First-principles data

Calculations on WTiN2 (space group P6_3/mmc, No. 194) with DFT-PBEsol yield a calculated density of 11.20 g/cm3, an energy above the convex hull of competing phases of 200 meV/atom and a density of states at the Fermi level of 0.58 per eV per atom.